Simulation summary

revTPSS run on OTeTh (No. 129) finished: unit-cell volume (Z = 2) = 128.8 Å³, volume per atom = 21.47 Å³
MACE-MPA-0+D3(BJ) (machine-learned potential) run on Ge2S3Se (No. 156) finished: unit-cell volume (6 atoms) = 122.6 Å³
GGA-PBEsol run on CuMo2Ti (No. 216) finished: unit cell volume (Z = 4) = 232.3 Å³
r2SCAN+rVV10 run on AlGaSrTe4 (No. 23) finished: cell volume V (Z = 2) = 459.2 Å³